Formula & Space group & System & Theory & Surface electron affinity χ [eV] \\
\hline
InSiTe & R-3m, #166 & (0001) surface plane, Te termination above In, from the bulk band edges & HSE06 hybrid DFT & 4.1 \\
Rb5InPb8 & R-3m, #166 & (10-11) surface plane, half a layer of Rb termination above Rb and Pb, from the bulk band edges & r2SCAN meta-GGA & 2.1 \\
MgMnGa2O6 & R3, #146 & (11-20) surface plane, O termination above O and O, from the bulk band edges & r²SCAN+U & 4.7 \\
Ge3SeS2 & P2_1/m, #11 & (100) surface plane, Ge termination above Se and GeS, from the bulk band edges & r²SCAN+rVV10 & 3.9 \\
Ag2TeO4 & C2/c, #15 & (10-2) surface plane, O termination above O, O and 2 O, from the bulk band edges & r2SCAN meta-GGA & 6.3 \\
SrMgCo2F8 & P2/m, #10 & (10-1) surface plane, F termination above F and 2 F, from the bulk band edges & r²SCAN+U & 2.7 \\
RhGaSe3 & P21/m & sheet, 3 layers & r²SCAN+rVV10 & 4.7 \\
Be2PN3 & Cmc2_1, #36 & (010) surface plane, Be2PN3 termination above Be2PN3, from the bulk band edges & r2SCAN meta-GGA & 1.3 \\
Ga3Al2P3S3 & Pmm2, #25 & (010) surface plane, S termination above Al, from the bulk band edges & HSE06 hybrid DFT & 4.4 \\
La3SbN2 & Pmmn, #59 & (001) surface plane, Sb termination above 2 La, from the bulk band edges & HSE06 hybrid DFT & 2.5 \\
C4H16Ga2MnN4S4 & C2/c & (001) surface, ending in half a plane of S over 2 H, from the bulk band edges & HSE06 hybrid DFT & 2.5 \\
ordered Mg0.25Hg0.25Cd0.5Se & I-42m, #121 & (001) surface plane, half a layer of Cd termination above 2 Se, from the bulk band edges & HSE06 hybrid DFT & 4.4 \\